Computed values

Crystal & Space group & Case & Theory & Remark & Result \\
\hline
ScCdNi4 & F-43m & - & MACE-MPA-0 (machine-learned potential) & without LO-TO splitting & highest optical phonon frequency at Γ 278 cm^-1 \\
La4Ag3Au & P4/mmm & - & r²SCAN & - & spectral width of the indefinite-permittivity range 0.00 eV; mean imaginary part of the interband dielectric function from 800 to 2500 nm 23 \\
TlCuSbBr6 & C2 & - & r²SCAN+U+rVV10 & - & mean atoms-in-molecules (AIM) charge on Tl 0.73 e; mean atoms-in-molecules (AIM) charge on Cu 0.82 e; mean atoms-in-molecules (AIM) charge on Sb 1.43 e; mean atoms-in-molecules (AIM) charge on Br -0.50 e \\
Ag2P2O7 & C2/c & - & r²SCAN shifted to the HSE06 gap & - & static refractive index n(0) 2.21; electronic dielectric constant 4.90; refractive index at a wavelength of 589 nm 3.60; long-wavelength birefringence 0.390; birefringence (λ = 589 nm) 1.714; E_onset (direct absorption, α = 1/μm) 2.08 eV \\
Cs3Y2ScSe6 & C2/m & - & r²SCAN+rVV10 & - & electron band mass 0.53 mₑ \\
PbSn2ZnS4 & Cm & biaxial ε∥ = -3%, (100) plane & r²SCAN+SOC & - & theoretical bandgap energy 0.93 eV \\
W7Mo & R-3m & - & r²SCAN & - & one-dimensional rms displacement of W atoms at 298 K 0.046 Å; one-dimensional rms displacement of Mo atoms at 298 K 0.048 Å \\
GeIrSe & P21 & F at the Se position, Wyckoff position 2a at (0.34, 0.26, 0.94), chemical potentials most favourable to the defect & r²SCAN with HSE06 band edges & - & formation energy with the Fermi level at midgap 1.60 eV \\
magnesium hafnate & R-3 & constrained to the CdHfO3 lattice & r²SCAN & without LO-TO splitting & highest optical phonon frequency at Γ 603 cm^-1 \\
C5FeO5 & C2/c & biaxial ε∥ = +1%, (001) plane & r²SCAN+D3(BJ) & - & ΔE vs. the undeformed cell 0.152 meV atom⁻¹; mean in-plane normal stress in the tension-positive convention 0.149 GPa \\
Mg4AlGa3S10 & Cm & - & TM & doubtful: it includes the strain energy of another functional's geometry & enthalpy of mixing ΔH_mix from the P-3m1 end members Mg2Ga2S5 and Mg2Al2S5 0.047 meV atom⁻¹ \\
BaP2O4H4 & Ccce & uniaxial strain ε = +0.5% along [001] & HSE06+D3(BJ) & - & electron band mass 0.71 mₑ \\
SrSb2F12 & C2 & - & r²SCAN+rVV10 & - & hole effective mass along b 9.6 mₑ; hole eff. mass (5° from a) 30 mₑ \\
MgSbTe2I & C2/m & - & PET-OMAD-S (machine-learned potential) & - & atomic volume 31.7 A^3/atom \\
YZnSn & P63/mmc & - & r²SCAN & - & ħω_p 2.21 eV; RMS Fermi velocity 5.32 ×10⁵ m/s; resistivity–mean free path product (ρλ) 55.9 ×10⁻¹⁶ Ω m²; lowest plasma frequency ωp 1.71 eV; maximum plasma frequency 2.42 eV; ρλ product along the best axis 48.0 ×10⁻¹⁶ Ω m² \\
(201)-oriented NbAu3 surface & Pmmn & - & r²SCAN & - & E_vac − EF 4.86 eV \\